Computed values

Calculations on KLiN2H4S2O6 (P21) with r2SCAN yield a vibrational free energy (50 K) of 150 meV/atom, a vibrational free energy (100 K) of 148 meV/atom, a vibrational free energy (200 K) of 139 meV/atom, a vibrational free energy (298 K) of 125 meV/atom, a vibrational free energy (600 K) of 56 meV/atom and a vibrational free energy (1000 K) of -81 meV/atom.
With r2SCAN, we obtain for BaCu2O3 (Cmmm) a vibrational free energy (50 K) of 50 meV/atom, a vibrational free energy (100 K) of 48 meV/atom, a vibrational free energy (200 K) of 35 meV/atom, a vibrational free energy (298 K) of 12 meV/atom, a vibrational free energy (600 K) of -94 meV/atom and a vibrational free energy (1000 K) of -293 meV/atom.
With r2SCAN+U, we obtain for Cr2(PO4)(P2O7) (C2/c) a vibrational free energy (50 K) of 95 meV/atom, a vibrational free energy (100 K) of 94 meV/atom, a vibrational free energy (200 K) of 89 meV/atom, a vibrational free energy (298 K) of 77 meV/atom, a vibrational free energy (600 K) of 11 meV/atom and a vibrational free energy (1000 K) of -128 meV/atom.
With r2SCAN, we obtain for CaZn2TeO6 (R3) a vibrational free energy (50 K) of 65 meV/atom, a vibrational free energy (100 K) of 63 meV/atom, a vibrational free energy (200 K) of 53 meV/atom, a vibrational free energy (298 K) of 35 meV/atom, a vibrational free energy (600 K) of -55 meV/atom and a vibrational free energy (1000 K) of -230 meV/atom.
Calculations on Rb2AgBrF8 (Immm) with r2SCAN yield a vibrational free energy (50 K) of 40 meV/atom, a vibrational free energy (100 K) of 35 meV/atom, a vibrational free energy (200 K) of 15 meV/atom, a vibrational free energy (298 K) of -14 meV/atom, a vibrational free energy (600 K) of -145 meV/atom and a vibrational free energy (1000 K) of -377 meV/atom.
Calculations on LaFe2SnO6 (P1) with r2SCAN+U yield a vibrational free energy (50 K) of 60 meV/atom, a vibrational free energy (100 K) of 58 meV/atom, a vibrational free energy (200 K) of 49 meV/atom, a vibrational free energy (298 K) of 31 meV/atom, a vibrational free energy (600 K) of -61 meV/atom and a vibrational free energy (1000 K) of -238 meV/atom.
With r2SCAN, we obtain for Ag2CrO4 (Pnma) a vibrational free energy (50 K) of 57 meV/atom, a vibrational free energy (100 K) of 52 meV/atom, a vibrational free energy (200 K) of 34 meV/atom, a vibrational free energy (298 K) of 7 meV/atom, a vibrational free energy (600 K) of -112 meV/atom and a vibrational free energy (1000 K) of -325 meV/atom.
Calculations on NiCo(TeO3)2 (C2) with r2SCAN+U yield a vibrational free energy (50 K) of 61 meV/atom, a vibrational free energy (100 K) of 59 meV/atom, a vibrational free energy (200 K) of 47 meV/atom, a vibrational free energy (298 K) of 27 meV/atom, a vibrational free energy (600 K) of -71 meV/atom and a vibrational free energy (1000 K) of -257 meV/atom.
Calculations on LiAg3O2 (Ibam) with r2SCAN yield a vibrational free energy (50 K) of 44 meV/atom, a vibrational free energy (100 K) of 40 meV/atom, a vibrational free energy (200 K) of 22 meV/atom, a vibrational free energy (298 K) of -5 meV/atom, a vibrational free energy (600 K) of -129 meV/atom and a vibrational free energy (1000 K) of -350 meV/atom.
With r2SCAN, we obtain for HfNH (F-43m) a vibrational free energy (50 K) of 115 meV/atom, a vibrational free energy (100 K) of 113 meV/atom, a vibrational free energy (200 K) of 105 meV/atom, a vibrational free energy (298 K) of 92 meV/atom, a vibrational free energy (600 K) of 24 meV/atom and a vibrational free energy (1000 K) of -114 meV/atom.
With r2SCAN+rVV10, we obtain for ZnC2O4N4H6 (Pc) a vibrational free energy (50 K) of 194 meV/atom, a vibrational free energy (100 K) of 193 meV/atom, a vibrational free energy (200 K) of 187 meV/atom, a vibrational free energy (298 K) of 177 meV/atom, a vibrational free energy (600 K) of 125 meV/atom and a vibrational free energy (1000 K) of 16 meV/atom.
Calculations on ordered Mg0.4Hg0.2Zn0.4Se (I-4m2) with r2SCAN+rVV10 yield a vibrational free energy (50 K) of 28 meV/atom, a vibrational free energy (100 K) of 23 meV/atom, a vibrational free energy (200 K) of 0.0 meV/atom, a vibrational free energy (298 K) of -34 meV/atom, a vibrational free energy (600 K) of -180 meV/atom and a vibrational free energy (1000 K) of -433 meV/atom.